Computed values

DFT (r2SCAN) predicts that CoGeAs (P21/c) has a volume of the conventional unit cell (Z = 4) of 181.0 Å³.

rigid-ion Morse (force field) predicts that Ba3O5Ti (I4/mcm) has a volume of the conventional unit cell of 648.1 Å³ and a number of atoms in the cell of 36.